- RaCaMgBi2 [Cmc2_1, #36]: r²SCAN+rVV10 volume of the unit cell (Z = 4) 717.6 Å³, volume per atom 35.88 Å³
- YPO2S [P3m1, #156]: HSE06 unit cell volume (5 atoms) 79.56 Å³
- La3Pd2Cu [P4/mmm, #123]: r2SCAN cell volume 147.3 Å³, number of atoms in the cell 6, volume per atom 24.55 Å³
- BaCa3Se4 [P4/mmm, #123]: HSE06 unit cell volume 233.6 Å³, number of formula units Z 1, volume per atom 29.20 Å³
- PdHg2 [C2/m, #12]: PBEsol volume of the unit cell (Z = 4) 225.2 Å³
- Co2ScAl3O8 [R-3m, #166]: r²SCAN+U unit cell volume (hexagonal axes, 42 atoms) 423.8 Å³
- BaRu2Cd [R-3m, #166]: HSE06 conventional cell volume (hexagonal axes) 311.8 Å³, number of formula units Z 3
- ScZr2Rh [P4mm]: r2SCAN volume of the unit cell (4 atoms) 81.52 Å³